[G0W0 from r2SCAN (with r2SCAN's spin-orbit coupling added)] ordered GaTe0.5Se0.5 (R3m, #160): calculated smallest direct gap from G0W0 with spin-orbit coupling = 1.40 eV, calculated difference between the direct and fundamental band gaps (G0W0+SOC) = 0.00 eV
[G0W0 from r2SCAN (with r2SCAN's spin-orbit coupling added)] wolframite-type ScNbO4 (P2/c): calculated smallest direct gap from G0W0 with spin-orbit coupling = 5.59 eV, calculated difference between the direct and fundamental band gaps (G0W0+SOC) = 0.02 eV
[G0W0 from r2SCAN (with r2SCAN's spin-orbit coupling added)] RbNaO (P4/nmm): calculated smallest direct gap from G0W0 with spin-orbit coupling = 4.57 eV, calculated difference between the direct and fundamental band gaps (G0W0+SOC) = 0.13 eV
[G0W0 from r2SCAN (with r2SCAN's spin-orbit coupling added)] alpha-silver metavanadate: calculated smallest direct gap from G0W0 with spin-orbit coupling = 3.47 eV, calculated difference between the direct and fundamental band gaps (G0W0+SOC) = 0.21 eV
[G0W0 from r2SCAN] V2O5 (P4/n): calculated smallest direct gap from G0W0 with spin-orbit coupling = 2.63 eV, calculated difference between the direct and fundamental band gaps (G0W0+SOC) = 0.00 eV
[G0W0 from r2SCAN (with r2SCAN's spin-orbit coupling added)] BaPbO2 (barium lead oxide) (C2/c, #15): calculated smallest direct gap from G0W0 with spin-orbit coupling = 2.97 eV, calculated difference between the direct and fundamental band gaps (G0W0+SOC) = 0.00 eV
[G0W0 from r2SCAN (with r2SCAN's spin-orbit coupling added)] CsSc3Te5 (C2/m): calculated smallest direct gap from G0W0 with spin-orbit coupling = 1.33 eV, calculated difference between the direct and fundamental band gaps (G0W0+SOC) = 0.23 eV
[G0W0 from r2SCAN (with r2SCAN's spin-orbit coupling added)] Zn2GeSiAs4 (I-4, #82): calculated smallest direct gap from G0W0 with spin-orbit coupling = 1.49 eV, calculated difference between the direct and fundamental band gaps (G0W0+SOC) = 0.07 eV
[G0W0 from r2SCAN (with r2SCAN's spin-orbit coupling added)] Hf3SnO8 (hafnium tin oxide) (P2, #3): calculated smallest direct gap from G0W0 with spin-orbit coupling = 6.18 eV, calculated difference between the direct and fundamental band gaps (G0W0+SOC) = 0.13 eV
[G0W0 from r2SCAN (with r2SCAN's spin-orbit coupling added)] Hg2Cd2ZnTe5 (mercury cadmium zinc telluride) (I-4m2, #119): calculated smallest direct gap from G0W0 with spin-orbit coupling = 0.65 eV, calculated difference between the direct and fundamental band gaps (G0W0+SOC) = 0.00 eV
[G0W0 from r2SCAN (with r2SCAN's spin-orbit coupling added)] Ba2MoO5 (barium molybdenum oxide) (P1, #1): calculated smallest direct gap from G0W0 with spin-orbit coupling = 5.19 eV, calculated difference between the direct and fundamental band gaps (G0W0+SOC) = 0.09 eV